Computed values

Co1 In1 La3 (No. 194) by DFT (r2SCAN) (remark: metallic, and in good metals electrons carry most of the heat) => ratio of bulk to shear moduli (K/G) 2.00, vl 3.21 km s⁻¹, sound velocity vT (shear mode) 1.76 km s⁻¹, Debye-averaged speed of sound 1.96 km s⁻¹, characteristic Debye temperature Θ 191 K, minimum lattice thermal conductivity 0.40 W/(m·K)
Cu2 Ni1 Zn1 (No. 119) by DFT (r2SCAN) (remark: metallic, and in good metals electrons carry most of the heat) => ratio of bulk to shear moduli (K/G) 2.60, vl 5.27 km s⁻¹, sound velocity vT (shear mode) 2.66 km s⁻¹, Debye-averaged speed of sound 2.98 km s⁻¹, characteristic Debye temperature Θ 393 K, minimum lattice thermal conductivity 1.2 W/(m·K)
ordered Sr₀.₅Ca₂.₅Sb₂ (No. 12) by r²SCAN+rVV10 => ratio of bulk to shear moduli (K/G) 2.04, vl 3.71 km s⁻¹, sound velocity vT (shear mode) 2.02 km s⁻¹, Debye-averaged speed of sound 2.25 km s⁻¹, characteristic Debye temperature Θ 206 K, minimum lattice thermal conductivity 0.41 W/(m·K)
KAs4O6I (P6/mmm) by r²SCAN+rVV10 => ratio of bulk to shear moduli (K/G) 2.11, vl 4.11 km s⁻¹, sound velocity vT (shear mode) 2.22 km s⁻¹, Debye-averaged speed of sound 2.47 km s⁻¹, characteristic Debye temperature Θ 280 K, minimum lattice thermal conductivity 0.69 W/(m·K)
Nb4 Sb2 Si1 (No. 140) by DFT (r2SCAN) (remark: metallic, and in good metals electrons carry most of the heat) => ratio of bulk to shear moduli (K/G) 1.60, vl 5.49 km s⁻¹, sound velocity vT (shear mode) 3.20 km s⁻¹, Debye-averaged speed of sound 3.55 km s⁻¹, characteristic Debye temperature Θ 395 K, minimum lattice thermal conductivity 0.92 W/(m·K)
Fe2 O9 Rh1 Sr3 (No. 123) by r²SCAN+U (remark: metallic, and in good metals electrons carry most of the heat) => ratio of bulk to shear moduli (K/G) 1.71, vl 7.03 km s⁻¹, sound velocity vT (shear mode) 4.03 km s⁻¹, Debye-averaged speed of sound 4.48 km s⁻¹, characteristic Debye temperature Θ 586 K, minimum lattice thermal conductivity 1.6 W/(m·K)
ordered Cd₀.₅Zn₀.₅Te₀.₅Se₀.₅ (No. 156) by r²SCAN+rVV10 => ratio of bulk to shear moduli (K/G) 2.82, vl 3.60 km s⁻¹, sound velocity vT (shear mode) 1.77 km s⁻¹, Debye-averaged speed of sound 1.99 km s⁻¹, characteristic Debye temperature Θ 194 K, minimum lattice thermal conductivity 0.43 W/(m·K)
La3 Si1 Te2 (No. 71) by r²SCAN+rVV10 (remark: metallic, and in good metals electrons carry most of the heat) => ratio of bulk to shear moduli (K/G) 1.78, vl 4.20 km s⁻¹, sound velocity vT (shear mode) 2.38 km s⁻¹, Debye-averaged speed of sound 2.65 km s⁻¹, characteristic Debye temperature Θ 246 K, minimum lattice thermal conductivity 0.49 W/(m·K)
RuIr3Cu2B3 (Amm2) by DFT (r2SCAN) (remark: metallic, and in good metals electrons carry most of the heat) => ratio of bulk to shear moduli (K/G) 2.29, vl 5.48 km s⁻¹, sound velocity vT (shear mode) 2.88 km s⁻¹, Debye-averaged speed of sound 3.22 km s⁻¹, characteristic Debye temperature Θ 429 K, minimum lattice thermal conductivity 1.3 W/(m·K)
orthorhombic Y2TiO5 (Pnma) by DFT (r2SCAN) => ratio of bulk to shear moduli (K/G) 2.06, vl 7.16 km s⁻¹, sound velocity vT (shear mode) 3.89 km s⁻¹, Debye-averaged speed of sound 4.34 km s⁻¹, characteristic Debye temperature Θ 544 K, minimum lattice thermal conductivity 1.5 W/(m·K)
uzonite (As₄S₅) by r²SCAN+rVV10 => ratio of bulk to shear moduli (K/G) 1.68, vl 2.76 km s⁻¹, sound velocity vT (shear mode) 1.59 km s⁻¹, Debye-averaged speed of sound 1.77 km s⁻¹, characteristic Debye temperature Θ 179 K, minimum lattice thermal conductivity 0.38 W/(m·K)
C₂H₆CsF₂Ga (No. 15) by r²SCAN+rVV10 => ratio of bulk to shear moduli (K/G) 2.12, vl 2.49 km s⁻¹, sound velocity vT (shear mode) 1.34 km s⁻¹, Debye-averaged speed of sound 1.50 km s⁻¹, characteristic Debye temperature Θ 190 K, minimum lattice thermal conductivity 0.52 W/(m·K)
Ag1 Al1 Cu1 Zn1 (No. 99) by DFT (r2SCAN) (remark: metallic, and in good metals electrons carry most of the heat) => ratio of bulk to shear moduli (K/G) 3.66, vl 4.54 km s⁻¹, sound velocity vT (shear mode) 2.03 km s⁻¹, Debye-averaged speed of sound 2.29 km s⁻¹, characteristic Debye temperature Θ 281 K, minimum lattice thermal conductivity 0.82 W/(m·K)
Ca1 F6 Mg1 Mn1 (No. 163) by r²SCAN+U => ratio of bulk to shear moduli (K/G) 2.27, vl 6.26 km s⁻¹, sound velocity vT (shear mode) 3.30 km s⁻¹, Debye-averaged speed of sound 3.69 km s⁻¹, characteristic Debye temperature Θ 470 K, minimum lattice thermal conductivity 1.3 W/(m·K)
Fe3Ni12Ga (P4/mmm) by DFT (r2SCAN) (remark: metallic, and in good metals electrons carry most of the heat) => ratio of bulk to shear moduli (K/G) 2.01, vl 6.22 km s⁻¹, sound velocity vT (shear mode) 3.40 km s⁻¹, Debye-averaged speed of sound 3.79 km s⁻¹, characteristic Debye temperature Θ 509 K, minimum lattice thermal conductivity 1.5 W/(m·K)
ZnInF6 (R-3) by DFT (r2SCAN) => ratio of bulk to shear moduli (K/G) 1.13, vl 3.56 km s⁻¹, sound velocity vT (shear mode) 2.27 km s⁻¹, Debye-averaged speed of sound 2.50 km s⁻¹, characteristic Debye temperature Θ 315 K, minimum lattice thermal conductivity 0.81 W/(m·K)